First-principles data

vdW-DF-cx gives KSnBr<sub>3</sub> (potassium tin bromide) (No. 161) a unit-cell volume (hexagonal axes) of 1094 Å³, a number of formula units Z of 6 and a volume per atom of 36.47 Å³.

r²SCAN gives brannerite-type ZnV2O6 (C2/m) a unit-cell volume (18 atoms) of 199.4 Å³ and a volume per atom of 11.08 Å³.

HISS predicts that Ta3Fe (Pm-3n) has a unit-cell volume (Z = 2) of 126.6 Å³.

LDA gives A15 Nb<sub>3</sub>Ga (No. 223) a unit-cell volume (Z = 2) of 132.0 Å³.

r²SCAN gives V6Mo3Cr (P21/m) a unit-cell volume (20 atoms) of 276.4 Å³.

EAM (force field) predicts that Fe<sub>2</sub>Co intermetallic (No. 164) has a unit-cell volume of 68.92 Å³ and a number of atoms in the cell of 6.

PBE predicts that AgInO2 (P4/mmm) (remark: doubtful) has a unit-cell volume of 96.65 Å³ and a number of formula units Z of 1.

r²SCAN predicts that Sr12BiV7O32 (P1) has a unit-cell volume of 749.8 Å³, a number of formula units Z of 1 and a volume per atom of 14.42 Å³.

SevenNet-0 (machine-learned potential) predicts that Mo<sub>4</sub>N<sub>3</sub> (molybdenum nitride) (No. 139) has a unit-cell volume (14 atoms) of 158.1 Å³.

PET-OMAD-S+D3(BJ) (machine-learned potential) gives B<sub>2</sub>AsN (No. 115) a unit-cell volume of 37.31 Å³ and a number of formula units Z of 1.

r²SCAN gives Mg<sub>2</sub>Ga<sub>2</sub>O<sub>5</sub> (magnesium gallium oxide) (No. 11) a unit-cell volume (Z = 8) of 717.1 Å³.

optB88-vdW predicts that Ba2TaOsO6 (P4/mmm) has a unit-cell volume of 136.8 Å³ and a number of formula units Z of 1.

PBEsol predicts that Ta<sub>3</sub>Se (tantalum selenide) (No. 223) has a unit-cell volume of 134.7 Å³ and a number of formula units Z of 2.

PBE gives Sr2AuCrO4 (P4/mmm) (remark: not the ground state) a unit-cell volume (Z = 1) of 120.8 Å³.

PBEsol predicts that Mg6RhPt5 (Cmmm) has a unit-cell volume (Z = 2) of 364.5 Å³.

Stillinger-Weber (force field) predicts that HgZnSe<sub>2</sub> (mercury zinc selenide) (No. 160) has a unit-cell volume (hexagonal axes) of 606.8 Å³ and a number of formula units Z of 6.

r2SCAN+rVV10 gives ordered PbS<sub>0.25</sub>Se<sub>0.25</sub>Te<sub>0.5</sub> (No. 166) a unit-cell volume (hexagonal axes) of 736.3 Å³ and a number of atoms in the cell of 24.

r²SCAN predicts that BaV<sub>2</sub>WO<sub>6</sub> (barium vanadium tungsten oxide) (No. 189) has a unit-cell volume (Z = 1) of 132.2 Å³ and a volume per atom of 13.22 Å³.

r²SCAN predicts that VCo<sub>2</sub>Sn intermetallic (No. 225) has a unit-cell volume of 213.4 Å³ and a number of formula units Z of 4.

r2SCAN+U predicts that NiAl<sub>3</sub>O<sub>6</sub> (nickel aluminum oxide) (No. 1) has a unit-cell volume (Z = 1) of 86.80 Å³.

r2SCAN+rVV10 gives Tl6O2Se (P31m) a unit-cell volume (Z = 1) of 230.4 Å³ and a volume per atom of 25.60 Å³.

SevenNet-l3i5 (machine-learned potential) gives K<sub>4</sub>AgCl<sub>5</sub> (potassium silver chloride) (No. 166) a unit-cell volume (hexagonal axes) of 895.9 Å³ and a number of atoms in the cell of 30.

r²SCAN gives NaCaPt<sub>2</sub>Cd intermetallic (No. 44) a unit-cell volume (10 atoms) of 215.5 Å³.

LAK predicts that BaCaZr2O6 (P4/mmm) has a unit-cell volume of 147.1 Å³, a number of formula units Z of 1 and a volume per atom of 14.71 Å³.